Calculated properties

Task: estimate the r2SCAN+U result for BaInVF₆ (space group P3m1, #156).
Answer: upper limit of the energy barrier to polarisation reversal 271 meV atom⁻¹

Task: estimate the r2SCAN meta-GGA result for Zn₇V₃O₁₂(SO₄)(OH)₃ (space group P6₃mc, #186).
Answer: upper limit of the energy barrier to polarisation reversal 349 meV atom⁻¹ and energy difference ΔE (non-polar reference minus polar structure) 349 meV atom⁻¹

Task: estimate the r2SCAN meta-GGA result for BaZnSnF₆ (space group P3, #143).
Answer: upper limit of the energy barrier to polarisation reversal 135 meV atom⁻¹, potential-well depth of the polar phase (upper limit) 85.8 meV atom⁻¹, upper limit on the intrinsic ferroelectric switching field Esw 39.3 MV/cm and energy difference ΔE (non-polar reference minus polar structure) 135 meV atom⁻¹